DFT results

crystal, space group, system, functional, remark, result
hexagonal Y4P3Te, P6_3/mmc, -, r2SCAN, -, DOS at the Fermi level (SOC included) 0.19 per eV per atom
(131)-oriented orthorhombic AlTa3C surface, Cmcm, -, r2SCAN, -, γ_surf 2.75 J m-2
monoclinic Li2AlO4B, P2_1/c, electron transport, HSE06 + SOC, -, "S (900 K, doping 1e+18 cm⁻³) -565 μV K⁻¹; S (900 K, doping 1e+19 cm⁻³) -368 μV K⁻¹; S (900 K, doping 1e+20 cm⁻³) -182 μV K⁻¹"
Ho2Rh3Sn5, Cmc21, -, r2SCAN, -, number of electrons in occupied 5p states per Sn atom 2.6; occupied Sn 5p band centre relative to EF -3.20 eV
Ag2PbZrF8, Pmmm, -, r²SCAN shifted to the HSE06 gap, -, a-axis refractive index at 589 nm 1.70; refractive index along the b axis at 589 nm 1.72; nc(589 nm) 1.71
monoclinic ZnBa2SbN, P2_1/m, -, r²SCAN+rVV10 and r²SCAN, -, mean energy of the longitudinal polar phonons 28 meV
rankinite (Ca3Si2O7), -, temp. 600 K, r2SCAN, -, upper cut-off frequency enclosing 50% of the integrated spectral thermal conductivity κ(ω) for 100 nm grains 71 cm⁻¹; upper cut-off frequency enclosing 90% of the integrated spectral thermal conductivity κ(ω) for 100 nm grains 470 cm⁻¹
triclinic La2Te4SO14, P-1, -, r2SCAN, -, effective mass of electrons 2.00 m₀
orthorhombic PdYb3, Pnma, dilute solid solution of barium, r2SCAN, it replaces Yb, solution enthalpy at the solid solubility limit 0.67 eV; ΔV 15.6 Å³ per solute atom
rhombohedral ordered AgIn0.5Ga0.5, R-3m, -, r2SCAN, -, CIELAB lightness L* 92; color coordinate a* 0.00; CIELAB b* -1; C* 1
BaO-ended BaTiO3(001) (cubic perovskite structure) with a Pt(001) overlayer, -, -, r²SCAN+rVV10 with HSE06 band edges, the interface didn't stay intact, n-type Schottky barrier 1.98 eV
Td-MoTe2–single-layer Bi2Se3 interface, -, -, r²SCAN+rVV10, -, unrelaxed separation energy per unit area 0.270 J m-2; vertical distance between the monolayer and the surface 3.219 Å; contact work function 4.830 eV; sheet-induced vacuum level shift 0.158 eV